Crystal & Space group & Functional & Unit-cell volume [Å³] & Number of atoms in the cell & Volume per atom [Å³] \\
\hline
CaMgO6 & C2 & HSE06 & 171.9 & 16 & 10.74 \\